Simulation summary

TaNiB2 [Pnma], (201) surface, no spin by r²SCAN => surface energy 3.07 J/m²
wurtzite InSb, (11-20) surface plane, InSb-terminated, with InSb beneath by r2SCAN+rVV10 => surface energy 0.49 J/m²
tetragonal HgCs2SiTe4 [I-42m, no. 121], (1 1 0) surface plane by r2SCAN+rVV10 (remark: may be polar) => surface energy 0.51 J/m²